First-principles data

Au2Sb3Xe2F19 (P-1, triclinic), (11-1)-oriented surface, F termination above F and F; r2SCAN+rVV10; outer atoms move out from slab middle (F) -0.14 Å
Ba2ZnAsN (P21/m, monoclinic), (001)-oriented surface, Ba termination above As; r2SCAN+rVV10; outer atoms move out from slab middle (Ba) -0.06 Å
ordered Ge0.0625Si0.9375 (P-1, triclinic), (21-1)-oriented surface, GeSi15 termination above GeSi15; DFT (r2SCAN); outer atoms move out from slab middle (Ge) 0.49 Å
CoGeTe (Pbca, orthorhombic), (100)-oriented surface, Ge termination above Te; DFT (r2SCAN); outer atoms move out from slab middle (Ge) -0.13 Å
Rb3Cu2Cl7 (Ccce), (110) surface, ending in Cl (out of RbCl2) over RbCl (out of RbCl2) and Cl; r2SCAN+rVV10; outer atoms move out from slab middle (Cl) -0.01 Å
TaRh2 (Pnma, orthorhombic), (100)-oriented surface, Rh termination above Rh and Ta; DFT (r2SCAN); outer atoms move out from slab middle (Rh) -0.16 Å
ThCr2Si2-type PrNi2As2, (001)-oriented surface, half a layer of Pr termination above As; DFT (r2SCAN); outer atoms move out from slab middle (Pr) -0.39 Å
HgCd4O5 (I4/m), (110) surface, ending in half a plane of HgO over CdO; DFT (r2SCAN); outer atoms move out from slab middle (O) -0.09 Å; outer atoms move out from slab middle (Hg) 0.02 Å
Pt5ZnAs (P4/mmm, tetragonal), (001)-oriented surface, half a layer of As termination above 2 Pt; DFT (r2SCAN); outer atoms move out from slab middle (As) -0.24 Å
La6P2Te3S (C2/m, monoclinic), (11-2)-oriented surface, 3 La termination above P2Te3S; r2SCAN+rVV10; outer atoms move out from slab middle (La) -0.18 Å
orthorhombic zinc germanium nitride (Pna21, orthorhombic), (100)-oriented surface, ZnGeN2 termination above ZnGeN2; DFT (r2SCAN); outer atoms move out from slab middle (Ge) -0.34 Å; outer atoms move out from slab middle (Zn) -0.19 Å
GdFeO3-type bismuth manganite, (100)-oriented surface, 2 O termination above Bi; DFT (r2SCAN); outer atoms move out from slab middle (O) -0.15 Å